antifluorite Be2B [Fm-3m]
functional: DFT-PBE
bulk modulus: 146 GPa
experimental value: bulk modulus 124 GPa (298 K, adiabatic)

InSn₄ [Cmmm], wavelength: 532, thickness: 10
functional: DFT-PBEsol
smallest principal value of ħω_p: 8.70 eV
middle principal plasma frequency normalised by the highest: 0.98
reflectance at 532 nm: 88 %
localised surface plasmon Q factor (−ε1/ε2) for 532 nm light: 2.33
lightness index L*: 95
a* value: -1

LaPdBi2 [P4/nmm]
functional: r²SCAN+rVV10
total magnetic moment per atom: 0.0 μ_B/atom

BiFeTeO6 [P-31c]
functional: r²SCAN+U
total magnetic moment per atom: 0.0 μ_B/atom

BaCaTiO₄ [I4̄]
functional: DFT-HSE06
theoretical direct gap Eg^dir: 5.95 eV

Ag₂ReTcO₈ [I4̄]
functional: DFT-PBE
electron effective mass: 1.22 mₑ

K₂SiBr₆ [Fm3̄m]
functional: r²SCAN+rVV10
mass density: 3.72 g/cm3
signed distance to the hull of all other phases (positive above): 65 meV per atom
energy of cohesion: 3.04 eV per atom

Pb2MnNbO6 [Cm]
functional: r²SCAN+U
max. atomic moment: 3.29 μ_B
μ0M: 0.00 T
E(lowest non-FM order) − E(FM): -7 meV per magnetic atom

Cs2PdICl5 [I4mm]
functional: r²SCAN+rVV10
enthalpy of formation: -1.4 eV per atom

w-BN [P63mc], +1.6% biaxial strain in the (11-20) plane, other dimensions held
functional: mBJ
harmonic mean of the directional hole effective masses: 0.709 mₑ

B2 TiRu
functional: DFT-PBEsol
bulk modulus: 234 GPa

ordered Ba₀.₅Sr₀.₅CrO₃ [Fm3̄m]
functional: DFT-r2SCAN
total magnetic moment per atom: 0.0 μ_B/atom

Sb2S3 [R-3m], sheet, 2 layers
functional: PET-OMat-S+D3(BJ) (machine-learned potential)
cleaving energy: 0.3 J m⁻²

BaCu₂P₄ [Fddd]
functional: DFT-r2SCAN
total magnetic moment per atom: 0.0 μ_B/atom

Y₂Be₃Si₉O₂₄ [P6/m]
functional: DFT-r2SCAN
elastic bulk modulus: 143 GPa
rigidity modulus: 60 GPa
Young's modulus: 157 GPa

CaAl₂H₂ [P3̄m1]
functional: DFT-r2SCAN
mass density: 2.08 g/cm3
signed distance to the hull of all other phases (positive above): 107 meV per atom
electronic DOS g(EF): 0.05 per eV per atom